{"compound": "CrTiWO6", "space_group": "No. 102", "system": "300 K", "method": "r2SCAN+U", "phononic part of the thermal conductivity [W/(m K)]": 9.3, "isotopically pure lattice thermal conductivity [W/(m K)]": 9.4, "lattice thermal conductivity at a grain size of 100 nm [W/(m K)]": 5.6, "phononic thermal diffusivity [mm²/s]": 3.3, "isochoric volumetric heat capacity [MJ/(m³ K)]": 2.87, "heat-capacity-weighted phonon–phonon linewidth in per cent of frequency": 2.2}
{"compound": "La3BiO3", "space_group": "C2/m", "system": "at 600 K", "method": "DFT (r2SCAN)", "phononic part of the thermal conductivity [W/(m K)]": 1.2, "isotopically pure lattice thermal conductivity [W/(m K)]": 1.2, "lattice thermal conductivity at a grain size of 100 nm [W/(m K)]": 1.0, "phononic thermal diffusivity [mm²/s]": 0.69, "isochoric volumetric heat capacity [MJ/(m³ K)]": 1.79, "heat-capacity-weighted phonon–phonon linewidth in per cent of frequency": 7.9}